Simulation summary

* orthorhombic RbI3 in Pnma, Te-on-I substitution (TeI), site 4c at 0.13 0.25 0.54, in equilibrium with the phases into which the crystal would decompose: r2SCAN+rVV10 with HSE06 band edges (remark: further charges may be stable) formation energy with Fermi level at valence band top (charge +1) 0.39 eV, formation energy with Fermi level at valence band top (charge 0) 1.49 eV, formation energy with Fermi level at valence band top (charge -1) 2.47 eV
* hexagonal Sr3AlPO3 in P6_3/mmc: r2SCAN+D4 volume 21.4 Å³/atom
* rhombohedral Ti7C2N5 in R-3m, O-on-N substitution (ON) (site 2 of 3), 6.67% O: HISS density of states within about 0.4 eV of the Fermi level 0.217 states/eV per atom
* tetragonal CaMgGe in P4/nmm, As-on-Ge substitution (AsGe), 1 in 8: LDA (remark: doubtful) net spin moment of the cell 0.000 μB, largest spin moment on one atom 0.000 μB
* monoclinic C2H5K2NO5S2 in P2_1/c: r2SCAN+rVV10 electron density of states mass 2.8 m_e, effective density of conduction states at 300 K 1.1e+20 per cm³, distance to the next conduction band 0.00 eV, hole mass 21 m_e, hole density of states mass 9.6 m_e, effective density of valence states at 300 K 7.4e+20 per cm³
* Y5AgGa4 in P4/mmm: r²SCAN width of hyperbolic range 0.00 eV, mean interband ε2 from 800 to 2500 nm 34
* Ni9Cu2Ga in P4/mmm: r²SCAN states at the Fermi level 0.74 per eV per atom
* melt-quenched amorphous As21Ge21S58: r2SCAN+rVV10 (remark: a learned potential made the glass) mean Born charge (As) 1.13 e, mean Born charge (Ge) 2.57 e, mean Born charge (S) -1.34 e
* rhombohedral Ni3Se2 in R32: r²SCAN field gradient Vzz (Ni) -1.97 ×10²¹ V/m², field gradient's asymmetry (Ni) 0.98, quadrupole coupling size (Ni) 7.72 MHz, highest NQR line (Ni) 4.43 MHz, field gradient Vzz (Se) 2.09 ×10²¹ V/m², field gradient's asymmetry (Se) 0.00
* Ba2Zn2As3 in C2/m: r2SCAN+rVV10 elastic constant (C11) 107 GPa, elastic constant (C12) 25.0 GPa, elastic constant (C13) 26.9 GPa, elastic constant (C22) 96.6 GPa, elastic constant (C23) 35.0 GPa, elastic constant (C33) 83.3 GPa
* triclinic Lu5ScIrO12 in P1: r²SCAN shear modulus (Hill average) 75.24 GPa, Young's modulus (Hill average) 196.0 GPa, largest spin moment on one atom 1.361 μB, energy of mixing from Sc6IrO12 and Lu6IrO12 in the R-3 structure 2.195 meV/atom, Poisson's ratio (Hill average) 0.302, longitudinal speed of sound in a polycrystal 5.400 km/s
* orthorhombic AuCu14Zn in Amm2: PBEsol density of states within about 0.4 eV of the Fermi level 0.298 states/eV per atom
* cubic ScZrIrCu in F-43m: r²SCAN formation energy -0.66 eV/atom
* RuCuZn2 in R-3m: PET-OMAD-S (machine-learned potential) elastic Debye temperature 340.7 K
* hexagonal RaSr2In6O12 in P-6: r²SCAN electrons per atom (filled shells, In 5s) 0.6, band centre from the valence band top (filled shells, In 5s) -4.24 eV, electrons per atom (filled shells, In 5p) 0.8, band centre from the valence band top (filled shells, In 5p) -2.40 eV, electrons per atom (filled shells, O 2p) 5.0, band centre from the valence band top (filled shells, O 2p) -1.46 eV
* tetragonal K2SCl4I2 in I4/m: r²SCAN mean electronic relative permittivity 4.253, long-wavelength refractive index (mean over directions) 2.062
* cubic TiIr4Cu in F-43m: r2SCAN-L volume 15.9 Å³/atom
* TiNb11 in Cmmm: r²SCAN resistivity times mean free path along worst axis 7.55 ×10⁻¹⁶ Ω m²
* tetragonal TaNbNiPd in P4mm: r²SCAN field gradient Vzz (Ta) 8.78 ×10²¹ V/m², field gradient's asymmetry (Ta) 0.00, quadrupole coupling size (Ta) 673 MHz, highest NQR line (Ta) 144 MHz, field gradient Vzz (Nb) 1.89 ×10²¹ V/m², field gradient's asymmetry (Nb) 0.00
* trigonal ordered Ga0.5Al0.5N in P3m1, Al self-interstitial (Al(i)), in the growth that favours it most: r2SCAN with HSE06 band edges (remark: further charges may be stable) formation energy with Fermi level at valence band top (charge +3) 0.37 eV
* BaAg3Si in I4mm: r²SCAN interband ε2 (3 eV) 7.9, interband ε2 (5 eV) 4.6
* orthorhombic Fe2NiPt6 in Fmmm: r²SCAN electrons per atom (filled shells, Fe 3d) 6.4, band centre from the Fermi level (filled shells, Fe 3d) -4.07 eV, electrons per atom (filled shells, Ni 3d) 8.7, band centre from the Fermi level (filled shells, Ni 3d) -2.20 eV, electrons per atom (filled shells, Pt 5d) 9.0, band centre from the Fermi level (filled shells, Pt 5d) -3.57 eV
* cubic Al32AsN31 in P-43m: r²SCAN shear modulus 125 GPa, Young's modulus 312 GPa
* cubic Cu2O3 in Ia-3: HSE06 theoretical least direct gap 0.95 eV
* orthorhombic Rb2AuH in Cmcm: r2SCAN + SOC valence spin splitting 0.00 meV, valence spin splitting coefficient α 0.00 eV Å, conduction spin splitting 0.00 meV, conduction spin splitting coefficient α 0.00 eV Å
* orthorhombic RbHg2F5 in Cmcm: r2SCAN + SOC valence spin splitting 0.00 meV, valence spin splitting coefficient α 0.00 eV Å, conduction spin splitting 0.00 meV, conduction spin splitting coefficient α 0.00 eV Å
* orthorhombic U3O7F in Amm2: HSE06 theoretical least direct gap 3.09 eV
* monoclinic C2H5BrN6PbS in P2_1/c: r2SCAN + SOC valence spin splitting 0.00 meV, valence spin splitting coefficient α 0.00 eV Å, conduction spin splitting 0.00 meV, conduction spin splitting coefficient α 0.00 eV Å
* orthorhombic CuCoGeS4 in Imma, at 600 K: r²SCAN frequency below which heat is carried (50%) 57 cm-1, frequency below which heat is carried (90%) 148 cm-1
* triclinic ordered Hf0.75Ti0.25O2 in P-1, Nb-on-Ti substitution (NbTi): r2SCAN with HSE06 band edges (remark: further charges may be stable) unpaired electrons (charge +1) 0.00, unpaired electrons (charge 0) 1
* tetragonal Pd9Sn2Bi in P4/mmm, Al-on-Sn substitution (AlSn), 1 in 4: HSE06 substitution energy -0.55 eV
* rhombohedral LiZr2(AsO4)3 in R-3c: r²SCAN electrons per atom (filled shells, O 2p) 5.0, band centre from the valence band top (filled shells, O 2p) -2.19 eV